Simulation summary

Crystal, Space group, Functional, Result
PdIr3Na2B4, No. 5, r2SCAN, volume of the conventional unit cell 286.6 Å³; number of atoms in the cell 20; volume per atom 14.33 Å³
Li2In2SiS6, Cc, revPBE, unit cell volume (44 atoms) 1059 Å³